[GGA-PBEsol] Cu2CrSnS4 (space group P-42m) (remark: another spin order may be lower): net magnetic moment = 3.20 μB per formula unit
[r2SCAN meta-GGA] barium metaborate (BaB2O4) (space group C2): total magnetic moment per formula unit = 0.00 μ_B
[PBEsol+U] NiSnF6 (space group R-3) (remark: other calculations of this phase find no net moment): magnetic moment = 2.0 μB per formula unit
[GGA-PBE] Li3YAs2 (space group P-3m1): total magnetic moment per formula unit = 0.00 μ_B
[r2SCAN meta-GGA] CdVO3 (space group I4/mcm) (remark: another spin order may be lower): total magnetization = 1.0 μB per formula unit
[r2SCAN+rVV10] MoMnNi2 (space group I4/mmm) (remark: doubtful; other calculations of this phase find no net moment): magnetic moment per formula unit = 2.16 μB
[r2SCAN meta-GGA] HfTi2Ni9 (space group P6_3/mmc): net moment per formula unit = 0.00 μB
[r2SCAN+rVV10] Rb2TiSe2S (space group P-1): magnetic moment = 0.00 μB/formula unit
[GGA-PBE] iron difluoride (FeF2) (space group Pbca): total spin moment per formula unit = 0.00 μB
[r2SCAN meta-GGA] Y3TaN4 (space group C2/c): net moment = 0.00 μB/formula unit
[r2SCAN+rVV10] Sc4C5 (space group Pbam): total magnetic moment = 0.00 μB/formula unit
[r2SCAN meta-GGA] Cu2ZnSnTe3Se (space group P1): net magnetic moment = 0.00 μB/formula unit